Simulation summary

compound  symmetry  system  method  remark  result
sphalerite ZnTe  -  N_Te-Cl_Te  HSE  the host may rearrange around Cl_Te–N_Te(-2)  net spin moment (charge -2) 0 μB
SrAg6Si2  P4/mmm  -  LDA  -  formation energy -0.19 eV per atom
Ta3Cr8In  P3m1  -  r²SCAN  -  field gradient Vzz (In) 1.20 ×10²¹ V/m²; field gradient's asymmetry (In) 0.00; quadrupole coupling size (In) 22.3 MHz; highest NQR line (In) 3.72 MHz
VCu2  P6/mmm  -  r²SCAN  -  mean Bader charge (V) 0.88 e; mean Bader charge (Cu) -0.44 e